Compound; Symmetry; Theory; Remark; Result
TbBS3; #33; DFT (PBE); -; "unit cell volume 390.2 Å³; number of atoms in the cell 20; volume per atom 19.51 Å³"
TiMn2O6; #4; r2SCAN meta-GGA; -; "unit cell volume 174.6 Å³; number of formula units Z 2"
Ba4Ge3O10; I4/mmm; SOGGA; -; unit cell volume (34 atoms) 438.8 Å³
V6SiC3; #11; DFT (PBEsol); -; "unit cell volume (20 atoms) 212.4 Å³; volume per atom 10.62 Å³"
AlGa3N3As; #156; DFT (PBEsol); -; "unit cell volume 107.7 Å³; number of atoms in the cell 8"
Hf6CSb; #148; r2SCAN meta-GGA; -; "unit cell volume (hexagonal axes) 480.7 Å³; number of atoms in the cell 24; volume per atom 20.03 Å³"
NiAgMo6; #200; r2SCAN meta-GGA; -; "unit cell volume (8 atoms) 120.8 Å³; volume per atom 15.10 Å³"
ordered SnGe0.5Si1.5C; #25; MACE-MPA-0 (machine-learned potential); doubtful: it relaxed to a cell whose proportions differ from the given one's by over 8%; "unit cell volume (8 atoms) 144.6 Å³; volume per atom 18.08 Å³"
Zn3AgZr12; #123; r2SCAN meta-GGA; -; "unit cell volume 330.6 Å³; number of atoms in the cell 16"
ZrHfCa2S6; #14; r2SCAN meta-GGA; -; "unit cell volume 441.2 Å³; number of formula units Z 2"
LiCsF2; #15; r2SCAN meta-GGA; -; "unit cell volume 566.1 Å³; number of formula units Z 8"
GaZnFe2; #123; r2SCAN meta-GGA; -; unit cell volume (Z = 1) 51.08 Å³
Sn3Mg2S3Se2; #166; PET-MAD-S 1.6 (machine-learned potential); -; "unit cell volume (hexagonal axes) 691.5 Å³; number of atoms in the cell 30; volume per atom 23.05 Å³"
La2Ge2Te; R-3m; HSEsol+SOC; -; "unit cell volume (hexagonal axes) 406.5 Å³; number of formula units Z 3"
NiCuAl3; P3m1; EAM (force field); -; "unit cell volume 79.30 Å³; number of atoms in the cell 5"
Zr2Bi2O7; #227; r2SCAN meta-GGA; -; "unit cell volume 1233 Å³; number of formula units Z 8; volume per atom 14.01 Å³"
SbSO4F3; #198; r²SCAN+rVV10; -; "unit cell volume 498.6 Å³; number of atoms in the cell 36"
Ba2NiWO6; Fm-3m; r2SCAN meta-GGA; -; "unit cell volume (40 atoms) 527.0 Å³; volume per atom 13.18 Å³"
In20Au5Rh5LiNa; #8; r2SCAN meta-GGA; -; unit cell volume (Z = 4) 2733 Å³
Ir8Sr3K; #155; r2SCAN meta-GGA; -; unit cell volume (hexagonal axes, Z = 3) 874.8 Å³
TiBr2; P-3m1; r²SCAN+rVV10; -; unit cell volume (3 atoms) 77.88 Å³
CaIn2; P63/mmc; DFT (PBE); -; unit cell volume (Z = 2) 166.7 Å³
La3B3N; #160; r2SCAN meta-GGA; -; unit cell volume (hexagonal axes, Z = 12) 1655 Å³
ordered Sn0.25Ge0.5Si0.25Se2; #81; MACE-MPA-0 (machine-learned potential); -; "unit cell volume 356.2 Å³; number of atoms in the cell 12"